orthorhombic C2N2 [No. 61], at 1 GPa by HSE06+D3 -> lattice parameter a 5.881 angstrom, lattice constant b 6.947 angstrom, lattice parameter c 6.097 angstrom, crystal density 1.388 g/cm³, average nearest-neighbor distance 1.152 angstrom, smallest first-neighbour distance of carbon 1.152 angstrom